Simulation summary

- tetragonal Cd5TeS4 (I-4m2), Eu substituting for Cd, Wyckoff 2a (0, 0, 0), at the chemical potential limit that most favors the defect: r2SCAN+rVV10 with HSE06 band edges formation energy (EF = Eg/2) 0.99 eV
- HoPd2Ge (Pnma): r²SCAN optical absorption per unit volume of a small spherical particle in water between 400 and 700 nm 16 μm²/μm³, optical absorption per unit volume of a small spherical particle in water between 700 and 1350 nm 4.8 μm²/μm³